At the r2SCAN with spin–orbit coupling level, holes in Ag2CdGeTe3Se (space group Cm) (remark: The undoped crystal's own electrons and holes change the coefficient by 10 μV/K or more up to 10¹⁸ per cm³ at 300 K, up to 10¹⁹ at 600 K and up to 10²⁰ at 900 K, and the second set's often at heavier doping and lower temperature too. Those values, of which some even have their sign reversed, hang on the gap, and on giving electrons and holes the same relaxation time. r2SCAN usually makes a gap too narrow. HSE06 gives these bands a gap of 0.50 eV) shows a maximum PF/τ at 300 K with a Seebeck coefficient of at least 100 μV/K in magnitude of 4.8 ×10¹⁰ W/(m K² s).

At the r2SCAN with spin–orbit coupling level, free holes in ordered In₀.₁₂₅Ga₀.₈₇₅N (space group Cm) shows a maximum power factor per unit relaxation time (PF/τ) at 300 K of 13 ×10¹⁰ W/(m K² s), a maximum power factor per unit relaxation time (PF/τ) at 600 K of 38 ×10¹⁰ W/(m K² s) and a maximum power factor per unit relaxation time (PF/τ) at 900 K of 62 ×10¹⁰ W/(m K² s).

According to r2SCAN with spin–orbit coupling, free holes in ordered ZnTe₀.₇₅Se₀.₂₅ (space group P4̄3m) has a maximum power factor per unit relaxation time (PF/τ) at 300 K of 5.8 ×10¹⁰ W/(m K² s), a maximum power factor per unit relaxation time (PF/τ) at 600 K of 17 ×10¹⁰ W/(m K² s) and a maximum power factor per unit relaxation time (PF/τ) at 900 K of 35 ×10¹⁰ W/(m K² s).

At the HSE06 with spin–orbit coupling level, conduction electrons in AsS₂ (space group P2₁) shows a maximum power factor per unit relaxation time (PF/τ) at 300 K of 7.5 ×10¹⁰ W/(m K² s), a maximum power factor per unit relaxation time (PF/τ) at 600 K of 20 ×10¹⁰ W/(m K² s) and a maximum power factor per unit relaxation time (PF/τ) at 900 K of 32 ×10¹⁰ W/(m K² s).

According to HSE06 with spin–orbit coupling, free holes in Ag₂GeTe₃ (space group Cc) has a maximum PF/τ at 300 K with a Seebeck coefficient of at least 100 μV/K in magnitude of 4.8 ×10¹⁰ W/(m K² s).

At the HSE06 with spin–orbit coupling level, free holes in barium zinc hafnium sulfide (Ba₂ZnHfS₅) (space group Cmc2₁) shows a maximum power factor per unit relaxation time (PF/τ) at 300 K of 6.7 ×10¹⁰ W/(m K² s), a maximum power factor per unit relaxation time (PF/τ) at 600 K of 15 ×10¹⁰ W/(m K² s) and a maximum power factor per unit relaxation time (PF/τ) at 900 K of 22 ×10¹⁰ W/(m K² s).

According to HSE06 with spin–orbit coupling, conduction electrons in Ag₂Mg₂TeO₆ (space group C2/m) has a maximum power factor per unit relaxation time (PF/τ) at 300 K of 3.0 ×10¹⁰ W/(m K² s), a maximum power factor per unit relaxation time (PF/τ) at 600 K of 8.4 ×10¹⁰ W/(m K² s) and a maximum power factor per unit relaxation time (PF/τ) at 900 K of 15 ×10¹⁰ W/(m K² s).

According to r2SCAN with spin–orbit coupling, conduction electrons in rhombohedral tungsten(IV) sulfide (remark: The undoped crystal's own electrons and holes change the coefficient by 10 μV/K or more up to 10¹⁸ per cm³ at 900 K, and the second set's often at heavier doping and lower temperature too. Those values hang on the gap, and on giving electrons and holes the same relaxation time. r2SCAN usually makes a gap too narrow. HSE06 gives these bands a gap of 1.45 eV) has a maximum power factor per unit relaxation time (PF/τ) at 300 K of 23 ×10¹⁰ W/(m K² s), a maximum power factor per unit relaxation time (PF/τ) at 600 K of 66 ×10¹⁰ W/(m K² s) and a maximum power factor per unit relaxation time (PF/τ) at 900 K of 110 ×10¹⁰ W/(m K² s).

At the HSE06 with spin–orbit coupling level, holes in Zn2GeSiAs4 (space group I-42m) shows a maximum PF/τ at 300 K with a Seebeck coefficient of at least 100 μV/K in magnitude of 7.2 ×10¹⁰ W/(m K² s) and a maximum PF/τ at 600 K with a Seebeck coefficient of at least 100 μV/K in magnitude of 28 ×10¹⁰ W/(m K² s).

At the HSE06 with spin–orbit coupling level, electrons in CaBi2PdO6 (space group R3) shows a maximum power factor per unit relaxation time (PF/τ) at 300 K of 11 ×10¹⁰ W/(m K² s), a maximum power factor per unit relaxation time (PF/τ) at 600 K of 26 ×10¹⁰ W/(m K² s) and a maximum power factor per unit relaxation time (PF/τ) at 900 K of 35 ×10¹⁰ W/(m K² s).

At the r2SCAN with spin–orbit coupling level, conduction electrons in ordered Mg₀.₂Cd₀.₈S (space group R3m) shows a maximum power factor per unit relaxation time (PF/τ) at 300 K of 1.7 ×10¹⁰ W/(m K² s), a maximum power factor per unit relaxation time (PF/τ) at 600 K of 4.6 ×10¹⁰ W/(m K² s) and a maximum power factor per unit relaxation time (PF/τ) at 900 K of 7.7 ×10¹⁰ W/(m K² s).

According to HSE06 with spin–orbit coupling, conduction electrons in potassium lead beryllium fluoride (K₂PbBe₂F₈) (space group R3̄m) has a maximum power factor per unit relaxation time (PF/τ) at 300 K of 11 ×10¹⁰ W/(m K² s), a maximum power factor per unit relaxation time (PF/τ) at 600 K of 10 ×10¹⁰ W/(m K² s) and a maximum power factor per unit relaxation time (PF/τ) at 900 K of 7.8 ×10¹⁰ W/(m K² s).

According to r2SCAN with spin–orbit coupling, free holes in silicon ditelluride (SiTe₂) (space group I4̄2d) (remark: The undoped crystal's own electrons and holes change the coefficient by 10 μV/K or more up to 10¹⁸ per cm³ at 900 K, and the second set's often at heavier doping and lower temperature too. Those values hang on the gap, and on giving electrons and holes the same relaxation time. r2SCAN usually makes a gap too narrow. HSE06 gives these bands a gap of 1.35 eV) has a maximum power factor per unit relaxation time (PF/τ) at 300 K of 9.5 ×10¹⁰ W/(m K² s), a maximum power factor per unit relaxation time (PF/τ) at 600 K of 26 ×10¹⁰ W/(m K² s) and a maximum power factor per unit relaxation time (PF/τ) at 900 K of 38 ×10¹⁰ W/(m K² s).

At the r2SCAN with spin–orbit coupling level, free holes in cerium hafnium oxide (CeHf₃O₈) (space group P1̄) shows a maximum power factor per unit relaxation time (PF/τ) at 300 K of 11 ×10¹⁰ W/(m K² s), a maximum power factor per unit relaxation time (PF/τ) at 600 K of 13 ×10¹⁰ W/(m K² s) and a maximum power factor per unit relaxation time (PF/τ) at 900 K of 15 ×10¹⁰ W/(m K² s).

At the HSE06 with spin–orbit coupling level, free holes in Sr₄SbAsO (space group I4mm) shows a maximum power factor per unit relaxation time (PF/τ) at 300 K of 5.6 ×10¹⁰ W/(m K² s), a maximum power factor per unit relaxation time (PF/τ) at 600 K of 14 ×10¹⁰ W/(m K² s) and a maximum power factor per unit relaxation time (PF/τ) at 900 K of 22 ×10¹⁰ W/(m K² s).

According to HSE06, conduction electrons in Sm-Mg-Tl compound SmMgTl (space group P6̄2m) has a maximum power factor per unit relaxation time (PF/τ) at 300 K of 2.3 ×10¹⁰ W/(m K² s), a maximum power factor per unit relaxation time (PF/τ) at 600 K of 8.5 ×10¹⁰ W/(m K² s) and a maximum power factor per unit relaxation time (PF/τ) at 900 K of 15 ×10¹⁰ W/(m K² s).